Calculated properties

Compound & Space group & Case & Method & Result \\
\hline
tetragonal Rb$_2$CuBr$_4$ & P4/mmm & - & r2SCAN+U+rVV10 & net magnetic moment μ 0.00 μ_B/atom \\
monoclinic CrPd$_2$ & P2$_1$/m & +1.2% isotropic strain within the (001) plane & PET-OMat-S (machine-learned potential) & E(ε) − E(0) 2.087 meV/atom; direction-averaged in-plane stress σ$_{ip}$ (positive for tension) 1.749 GPa \\